First-principles data

Sc2TiN3 (space group Cmmm) / r2SCAN+SOC / density of states within about 0.4 eV of the Fermi level 0.216 states/eV per atom